Crystal	Space group	Theory	Nearest-neighbour Zn–In distance [Å]	Closest Zn–Zn contact distance [Å]
Zn7In	Fm-3m	r2SCAN	2.82	2.82